Computed values

With PBEsol, we obtain for U3Ni3Sb4 (I-43d) a bulk modulus B of 125 GPa.